Computed values

barium tantalum oxynitride (BaTaO₂N) [P4/mmm] by r2SCAN meta-GGA -> K 204 GPa